First-principles data

DFT (r2SCAN) run on ZrCuIn [P63mc] finished: interband ε2 (3 eV) = 11, interband ε2 (5 eV) = 12
DFT (r2SCAN) run on tetragonal Sr2Ir4AlGe3 [P-4m2] finished: nearest neighbours (Ir–Ge) = 2.49 Å, nearest neighbours (Ir–Al) = 2.51 Å, nearest neighbours (Sr–Ir) = 3.25 Å
r2SCAN+rVV10 run on Nb5S8 [C2/m] finished: volume = 18.2 Å³ per atom
DFT (r2SCAN) run on tetragonal MgPd12Au3 [P4/mmm] finished: magnetic moment = 0.08 μB per atom
DFT (r2SCAN) run on rhombohedral discandium carbide [R-3m], (10-14) slab finished: work function = 3.07 eV
r2SCAN+U+rVV10 run on CaAgCoCl5 [C2/c] finished: magnetic moment = 0.00 μB per atom
r2SCAN+rVV10 with HSE06 band edges run on triclinic Rb3Pr3P4S16 [P-1], Rb_{i} defect, under the most favorable growth conditions for the defect (remark: further charges may be stable) finished: formation energy with Fermi level in mid gap = 0.53 eV
hybrid DFT (HSE06) run on HfSiO4 [I41/amd], P migration by the interstitial mechanism, zircon-type, charge -1 finished: migration barrier (along [0 0 1]) = 1.01 eV
r2SCAN+rVV10 run on KPbPuCl6 [P42nm] finished: distance to the next valence band of its spin = 0.00 eV, distance to the valence top of the other spin = 1.88 eV
r2SCAN with HSE06 band edges run on monoclinic Cu2CdSiSe2S2 [C2], P_{Si} defect finished: zero phonon line (hole capture at charge 0) = 1.43 eV, relaxation energy (hole capture at charge 0) = 0.33 eV, mean phonon energy (hole capture at charge 0) = 25 meV, lower bound on the Huang Rhys factor (hole capture at charge 0) = 13.3, classical barrier to nonradiative capture (hole capture at charge 0) = 0.90 eV, emission peak if radiative (hole capture at charge 0) = 1.10 eV
DFT (r2SCAN) run on TbHoZn2As2O2 [P4mm] finished: electrons per atom (filled shells, Tb 5d) = 1.4, band centre from the valence band top (filled shells, Tb 5d) = -4.62 eV, electrons per atom (filled shells, Ho 5d) = 1.4, band centre from the valence band top (filled shells, Ho 5d) = -4.65 eV, electrons per atom (filled shells, Zn 3d) = 10, band centre from the valence band top (filled shells, Zn 3d) = -7.56 eV
DFT (r2SCAN) run on tetragonal RuIr2O6 [P4_2/mnm], (210) slab finished: surface energy = 1.99 J/m²
r2SCAN+rVV10 with HSE06 band edges run on Pnma CoB(110) on Pnma YScO3(001) (remark: this method failed a lab check: a barrier's change between two metals on one substrate) finished: electron barrier = 2.99 eV, hole barrier = 3.31 eV
r2SCAN-L run on rhombohedral La3Pt4 [R-3], Lu_{La} defect, site fraction 1/12 (remark: doubtful: it includes the strain energy of another functional's geometry) finished: substitution energy = 0.10 eV
DFT (LDA) run on Rb2HgO2 [I4/mmm], (110) surface, 5.8 Å film finished: computed smallest direct gap = 2.051 eV
r2SCAN+rVV10 run on trigonal NdHoGeCl2 [P3m1] finished: electron mass (in the ab plane) = 0.22 m_e, electron mass (along c) = 0.88 m_e